Computed values

At the TASK level, ordered BeGe<sub>0.5</sub>Si<sub>0.5</sub>Sb<sub>2</sub> (I-4) shows an orientationally averaged effective hole mass (harmonic average) of 0.155 m₀.
According to PBE, Na<sub>2</sub>MnGe<sub>2</sub>Se<sub>6</sub> (I4/mcm) has an E<sub>f</sub> of -0.6 eV per atom.
According to r²SCAN+rVV10 with HSE06 band edges, I-42m Cu2CdSiTe4(001) on Pbcn Rh2S3(100) has a valence band lineup (Cu<sub>2</sub>CdSiTe<sub>4</sub> measured from Rh<sub>2</sub>S<sub>3</sub>) of 0.148 eV and a conduction band lineup (Cu<sub>2</sub>CdSiTe<sub>4</sub> measured from Rh<sub>2</sub>S<sub>3</sub>) of 0.143 eV.
According to r²SCAN, ZrCo<sub>4</sub>Ga<sub>3</sub> (R-3m) has a logarithmic derivative of the magnetic moment with respect to volume of 2.33 and a hydrostatic bulk modulus of 160 GPa.
According to PBEsol, ordered Cs<sub>0.5</sub>Rb<sub>1.5</sub>PtBiSb (Cm) (superlattice, 2/2 stacking) (remark: doubtful: it relaxed to a cell whose proportions differ from the given one's by over 8%) has an atomic volume of 35 Å³/atom.
At the r²SCAN with HSE06 band edges level, a Na atom occupying a Sr lattice site in Sr(OH)<sub>2</sub> (Pnma) (remark: further charges may be stable) shows a 0–0 transition energy for electron capture starting from charge state 0 of 4.16 eV, an E<sub>rel</sub> (e⁻ capture at q = 0) of 1.78 eV, an average phonon energy ⟨ħω⟩ for electron trapping at a defect of charge 0 of 104 meV, a HR factor S, lower limit (e⁻ capture, charge state 0) of 17.2, a classical ΔE<sub>b</sub> for nonradiative electron capture at charge 0 of 0.79 eV and an E<sub>em</sub> (radiative e⁻ capture, initial charge 0) of 2.37 eV.
At the r²SCAN+rVV10 level, IrSeF (P3m1) shows an orientationally averaged effective hole mass (harmonic average) of 0.650 m₀.
At the HSE06 + spin-orbit coupling level, Bi2Ge3Te6 (R3m) shows a 300 K conductivity-to-relaxation-time ratio (undoped) of 8.9 ×10¹⁸ per Ω m s, a 600 K conductivity-to-relaxation-time ratio (undoped) of 16 ×10¹⁸ per Ω m s and a 900 K conductivity-to-relaxation-time ratio (undoped) of 21 ×10¹⁸ per Ω m s.
According to r²SCAN+U, NaLi<sub>2</sub>PuCl<sub>8</sub> (P-1) has a ΔE<sub>hull</sub> of 100 meV atom⁻¹ and a density ρ of 2.90 g cm⁻³.
At the DD-r²SCANH level, NaY<sub>2</sub>AgSe<sub>4</sub> (P2/m) shows a calculated band gap E<sub>g</sub> of 2.9 eV.
According to r²SCAN+rVV10, tetragonal Cu<sub>2</sub>CdSiTe<sub>4</sub>(001) covered by tetragonal BiOBr(001) has a work of interfacial separation of 0.21 J m-2 and a shortest nearest-neighbour distance across the interface of 3.17 angstrom.
At the HSE06 level, ordered Rb<sub>0.25</sub>K<sub>0.75</sub>NO<sub>3</sub> (R32) shows a calculated lowest direct bandgap of 5.21 eV and a calculated E<sub>g</sub>^SOC of 5.11 eV.
According to HSE06, Na<sub>6</sub>Cu<sub>9</sub>(PO<sub>4</sub>)<sub>8</sub> (P-1) has a calculated band gap E<sub>g</sub> of 3.6 eV.
According to r²SCAN, CuScOSe (P4/nmm) has a minimum Sc–O interatomic distance of 2.09 angstrom and a minimum Cu–Se interatomic distance of 2.50 angstrom.
According to r²SCAN+rVV10, Ba<sub>2</sub>LaAlSe<sub>5</sub> (Cmc2<sub>1</sub>) has a shear modulus of elasticity of 19.9 GPa, a Young's modulus (Y) of 51.1 GPa, a ν of 0.28, a density ρ of 5.08 g cm⁻³, a hydrostatic bulk modulus of 38.3 GPa and a universal anisotropy of 0.88.
According to r²SCAN, pyrochlore La<sub>2</sub>Ir<sub>2</sub>O<sub>7</sub> has a logarithmic derivative of the magnetic moment with respect to volume of 2.31 and a hydrostatic bulk modulus of 200 GPa.
At the DD-RSH-CAM level, a Sb atom occupying a Te lattice site in B8 MgTe (remark: further charges may be stable) shows an ε(3+/+) − E<sub>v</sub> of 0.12 eV, an E<sub>c</sub> − ε(3+/+) of 1.55 eV, an ε(+/0) − E<sub>v</sub> of 0.27 eV, an E<sub>c</sub> − ε(+/0) of 1.40 eV, an ε(0/-) − E<sub>v</sub> of 0.42 eV and an E<sub>c</sub> − ε(0/-) of 1.25 eV.
At the r²SCAN level, LaZn (Cmcm) shows a La 5d projected DOS at the Fermi level (states/eV per La atom) of 1.33, a La 4f projected DOS at the Fermi level (states/eV per La atom) of 0.13 and a Zn 3d projected DOS at the Fermi level (states/eV per Zn atom) of 0.013.
According to HSE06, Zn2NiAsO6 (C2/c) has a calculated lowest direct bandgap of 2.67 eV.
According to PBEsol, GeS2 (I-42d) (+2.4% biaxial strain in the (110) plane, other dimensions held) has a lowest zone-center optical phonon frequency (negative if imaginary) of 82.51 1/cm.
At the r²SCAN level, In<sub>4</sub>SnS<sub>8</sub> (R3m) shows an E<sub>f</sub> of -0.7 eV per atom.
At the r²SCAN+U level, Ba<sub>2</sub>LaMoO<sub>6</sub> (C2/m) shows a ΔE<sub>hull</sub> of 16 meV atom⁻¹ and a density ρ of 6.29 g cm⁻³.
According to PBEsol, AgInC<sub>4</sub>N<sub>4</sub> (P-43m) (remark: doubtful) has an orientationally averaged effective hole mass (harmonic average) of 7.300 m₀.
At the r²SCAN level, SrLaAuSi3 (Fmmm) shows a shortest Si–Si distance of 2.37 angstrom, a minimum Au–Si interatomic distance of 2.44 angstrom, a minimum Sr–Si interatomic distance of 3.29 angstrom and a minimum La–Si interatomic distance of 3.32 angstrom.
At the r²SCAN level, a dilute Ca impurity in B2 RuSi (remark: it replaces Si) shows a solution energy E<sub>sol</sub> at solute saturation of 1.25 eV and a volume difference relative to the pure host of 7.9 Å³ per solute atom.
According to r²SCAN, CaScNi<sub>2</sub>As<sub>2</sub> (P6<sub>3</sub>/mmc) has an interband contribution to ε<sub>2</sub> at 3 eV of 12 and an interband contribution to ε<sub>2</sub> at 5 eV of 8.7.
According to HSE06, mullite-type NdMn<sub>2</sub>O<sub>5</sub> (remark: 4f moments left out) has a largest sphere-integrated Mn moment magnitude of 3.28 μB. Experiment gives NdMn2O5 (phase not stated) an ordered moment of 2.9 μB (for Mn, 1.5 K, Mn4+ site, helical order, neutron diffraction).
According to HSEsol, CeNi<sub>2</sub>Al<sub>3</sub> (P6/mmm) has a Ce spin magnetic moment m<sub>s</sub> of 0.96 μB.
According to r²SCAN, YCu<sub>2</sub>Zn<sub>9</sub> (I4<sub>1</sub>/amd) has a mean E<sub>vac</sub> for a set of vacancies of 1.31 eV.
According to r²SCAN, Ta<sub>2</sub>V<sub>3</sub>Sn (P6<sub>3</sub>/mmc) has an intensity reflection coefficient at 450 nm of 53 %, an intensity reflection coefficient at 550 nm of 55 %, an intensity reflection coefficient at 633 nm of 60 % and an intensity reflection coefficient at 650 nm of 60 %.
At the r²SCAN with HSE06 band edges level, ZrZn deposited on β-Ga<sub>2</sub>O<sub>3</sub>(001) (remark: this method failed its lab check) shows an n-type barrier height of -0.02 eV and a p-type barrier height of 4.21 eV.
At the PBEsol+DMFT at 600 K with a fixed double counting, paramagnetic level, Mn<sub>2</sub>Be<sub>3</sub>B<sub>2</sub> (Cmmm) shows a DMFT gap in the paramagnetic phase of 0.0 eV, a DMFT quasiparticle mass enhancement m*/m<sub>b</sub> of 1.47, a Sommerfeld parameter γ per f.u. in dynamical mean-field theory (DMFT) of 12.6 mJ/(mol K²), a maximum DMFT instantaneous local moment √⟨m_z²⟩ of 1.88 μB and a long-time μ<sub>loc</sub> (DMFT) of 0.40 μB.